Q: What does r2SCAN give for the point defect Sb_{Zn} (site 3 of 7) in ordered Mg0.125Zn0.875S0.875Te0.125 (P1, No. 1) (site fraction 1/14)?
A: The substitutional energy is 3.49 eV.